Formula & Symmetry & Functional & Result \\
\hline
InBN$_{2}$ & R3m, #160 & PET-OMAD-S (machine-learned potential) & unit-cell volume (hexagonal axes, Z = 3) 125.6 Å³ \\
iron iridium aluminum boride FeIr$_{4}$Al$_{2}$B & Amm2, #38 & DFT (r2SCAN) & volume of the unit cell (16 atoms) 205.6 Å³ \\
Ga$_{2}$BaGe$_{2}$O$_{8}$ & P2$_{1}$/c, #14 & RPBE & cell volume V (52 atoms) 883.0 Å³; volume per atom 16.98 Å³ \\
Ga2Al2B3Sb7 & R3m & MACE-MPA-0 (machine-learned potential) & unit cell volume (hexagonal axes, 42 atoms) 1031 Å³ \\
indium gallium telluride InGaTe$_{3}$ & Cmc2$_{1}$, #36 & r2SCAN+D3(BJ) & cell volume (20 atoms) 644.4 Å³ \\
lithium gallium sulfide LiGaS$_{2}$ & P$\bar{4}$m2, #115 & DFT (PBEsol) & cell volume 77.73 Å³; number of formula units Z 1 \\
cesium potassium silver arsenide Cs$_{3}$KAg$_{2}$As$_{2}$ & Pm, #6 & hybrid DFT (HSE06) & cell volume V 289.2 Å³; number of formula units Z 1 \\
indium aluminum nitride InAlN$_{2}$ & R3m, #160 & PET-OMAD-S+D3(BJ) (machine-learned potential) & unit cell volume (hexagonal axes) 152.0 Å³; number of atoms in the cell 12 \\
TiS & P-6m2 & DFT (PBE) & volume of the conventional unit cell (Z = 1) 29.80 Å³ \\
Y-Zn-Ga compound Y$_{3}$Zn$_{2}$Ga & P4/mmm, #123 & GAM & cell volume 140.4 Å³; number of atoms in the cell 6 \\
La-Zn-Al compound LaZnAl & Ima2, #46 & DFT (PBEsol) & cell volume V 266.6 Å³; number of formula units Z 4 \\
platinum palladium nickel silicide PtPd$_{2}$NiSi$_{4}$ & Pm, #6 & DFT (PBE) & volume of the unit cell (8 atoms) 116.0 Å³; volume per atom 14.50 Å³ \\